Simulation summary

With r2SCAN, we obtain for Ag3AsF12 [P-1, triclinic] a shear modulus of 10.6 GPa, an E-modulus of 27.4 GPa, a transverse contraction ratio of 0.29, a density of 4.61 g/cm^3, a modulus of hydrostatic compression of 19.1 GPa and an elastic anisotropy index Aᵁ of 5.1.
With r2SCAN, we obtain for Fe3Zn [Cmmm] a shear modulus of 68.4 GPa, an E-modulus of 179 GPa, a transverse contraction ratio of 0.31, a density of 7.93 g/cm^3, a modulus of hydrostatic compression of 154 GPa and an elastic anisotropy index Aᵁ of 2.3.
With r2SCAN, we obtain for LaMgPd6 [P4/mmm] a shear modulus of 37.0 GPa, an E-modulus of 101 GPa, a transverse contraction ratio of 0.37, a density of 9.83 g/cm^3, a modulus of hydrostatic compression of 127 GPa and an elastic anisotropy index Aᵁ of 0.78.
With r2SCAN, we obtain for Ac2Ge2O7 [P2_1/c, monoclinic] a shear modulus of 33 GPa and an E-modulus of 88 GPa.
Calculations on Fe2Sc3Si4 [C2/m, monoclinic] with r2SCAN yield a shear modulus of 77.8 GPa, an E-modulus of 189 GPa, a transverse contraction ratio of 0.22, a density of 4.21 g/cm^3, a modulus of hydrostatic compression of 110 GPa and an elastic anisotropy index Aᵁ of 0.25.
With r2SCAN, we obtain for ScW2Mo8 [C2/m] a shear modulus of 112 GPa, an E-modulus of 291 GPa, a transverse contraction ratio of 0.30, a density of 11.1 g/cm^3, a modulus of hydrostatic compression of 241 GPa and an elastic anisotropy index Aᵁ of 0.22.
With r2SCAN+rVV10, we obtain for C10H11NO2 [P2_1, monoclinic] a shear modulus of 6.6 GPa, an E-modulus of 17.0 GPa, a transverse contraction ratio of 0.29, a density of 1.42 g/cm^3, a modulus of hydrostatic compression of 13.7 GPa and an elastic anisotropy index Aᵁ of 0.84.
With r2SCAN, we obtain for potassium heptafluoroprotactinate(V) [C2/c, monoclinic] a shear modulus of 14 GPa and an E-modulus of 39 GPa.